First-principles data

1. Au2 Ba8 Pd3 (space group #65): DFT (r2SCAN) density of electronic states at εF 0.62 per eV per atom
2. Ni2 O5 S1 (space group #12): r2SCAN+U E(lowest non-altermagnetic order) − E(lowest altermagnetic order) -5.9 meV per magnetic atom
3. Ba3Fe2O7 (space group I4/mmm): r2SCAN+U wavelength of the reflectance dip 630 nm, reflectance at the local minimum of the reflection spectrum 16 %
4. P63/mmc Zr2InN(0001) on Fm-3m CaF2(111): r2SCAN+rVV10 minimum interfacial distance 2.13 Å, interface dipole 1.16 eV
5. C2 Nb1 W1 (space group #38): DFT (PBEsol) E_form -0.22 eV/atom
6. lithium tantalate (space group #62), N(O), 8d site (0.2, 0.6, 0.71): r2SCAN with HSE06 band edges number of singly occupied orbitals in the +3 charge state 0.00, number of singly occupied orbitals in the +2 charge state 1, number of singly occupied orbitals in the +1 charge state 0.00, number of singly occupied orbitals in the 0 charge state 1, number of singly occupied orbitals in the -1 charge state 0.00
7. Au1 Bi1 Mg3 (space group #11): DFT (r2SCAN) Vzz(Bi) 32.5 ×10²¹ V/m², quadrupole asymmetry parameter for bismuth 0.41, Bi quadrupolar coupling magnitude 331 MHz, maximum bismuth nuclear quadrupole resonance (NQR) frequency 54.5 MHz
8. Al1 Fe1 O4 Zn1 (space group #74): r2SCAN+U per-axis rms displacement of Zn atoms from equilibrium at 0 K 0.039 Å, per-axis rms displacement of Fe atoms from equilibrium at 0 K 0.038 Å, per-axis rms displacement of Al atoms from equilibrium at 0 K 0.043 Å, per-axis rms displacement of O atoms from equilibrium at 0 K 0.050 Å
9. Bi1 La1 O3 (space group #62): DFT (r2SCAN) effective mass of electrons 1.30 m_e
10. Al1 Co2 Mn1 (space group #225), biaxial ε∥ = +2.4%, (111) plane: DFT (PBEsol) lowest optical phonon frequency at Γ (imaginary shown as negative) 221.3 cm^-1
11. Ge1 Si1 (010) (space group #69), 14.3-Å-thick slab passivated with hydrogen: DFT (r2SCAN) VBM depth below vacuum 4.41 eV
12. Ca2 Ge1 Pt2 (111) (space group #15): DFT (LDA) WF 2.88 eV
13. B2 Ba1 Hf1 O6 (space group #167), Si(B): r2SCAN with HSE06 band edges ZPL energy for hole capture by the 0 charge state 3.70 eV, lattice relaxation energy for hole capture by the 0 charge state 1.95 eV, mean phonon energy of the q → q + 1 hole-capture transition with q = 0 54 meV, lower bound on the HR factor for hole capture at charge 0 36.3, classical hole capture barrier from the configuration coordinate diagram (initial charge 0) 0.39 eV, emission peak energy for radiative hole capture in charge state 0 1.75 eV
14. wurtzite-derived Mg2SbN3 (100), Mg termination above N: DFT (r2SCAN) surface relaxation Δz of the outer Mg atoms (relative to the slab center, outward positive) -0.16 Å
15. C20H30N4O10 (space group #2): r2SCAN+rVV10 nearest-neighbour H–O distance 0.97 Å, nearest-neighbour C–H distance 1.08 Å, nearest-neighbour C–O distance 1.22 Å, nearest-neighbour spacing d(C–C) 1.35 Å, nearest-neighbour C–N distance 1.36 Å
16. MgCrRh6 (space group P4/mmm): DFT (r2SCAN) (remark: metallic, and in good metals electrons carry most of the heat) bulk modulus divided by modulus of rigidity 2.01, longitudinal sound velocity 5.86 km/s, transverse speed of sound 3.21 km/s, Debye sound velocity vD 3.58 km/s, TD 444 K, minimum lattice contribution to the thermal conductivity 1.2 W/m-K
17. B6 Mg1 Nb2 (space group #191): DFT (r2SCAN) cell volume per atom 9.4 Å^3/atom
18. F1 S2 Sb1 Sr1 (space group #2), V(S), 2i position, fractional coordinates 0.22, 0.96, 0.19: r2SCAN+rVV10 with HSE06 band edges (remark: further charges may be stable) number of singly occupied orbitals in the +2 charge state 0.00, number of singly occupied orbitals in the +1 charge state 1, number of singly occupied orbitals in the 0 charge state 0.00
19. Pt4 Sr1 Zn8 (space group #139): DFT (r2SCAN) average QTAIM charge of Sr 1.39 e, average QTAIM charge of Pt -1.00 e, average QTAIM charge of Zn 0.33 e
20. Ba1 C1 F2 O3 Zn1 (space group #176), electron carriers: PBEsol on HSE06 bands drift mobility along the a axis at room temperature 23 cm²/(V s), carrier drift mobility in the c direction at room temperature 22 cm²/(V s)
21. Co1 F6 Hf1 (space group #166): r2SCAN+U shifted to the HSE06 gap photon energy hν at the 1 per micron onset of direct absorption 7.08 eV, theoretical absorption threshold measured from the band-gap energy 1.94 eV, photon energy hν at the 10 per micron onset of direct absorption 7.16 eV, α_dir(589 nm) 0.00 per μm, limiting efficiency of a 0.5-micrometre-thick solar cell based on the direct absorption spectrum 0.0 %
22. Co1 Zr3 (001) (space group #63), Zr termination above ZrCo: DFT (r2SCAN) surface energy per unit area 1.83 J/m²
23. Ac2 Cs2 Nb1 O14 Ta3 (space group #99): DFT (r2SCAN) E_form -3.21 eV/atom
24. Bi2 O8 Sr3 (space group #166), cell parameters taken from Sr3V2O8: HISS+SOC theoretical min. direct gap 4.025 eV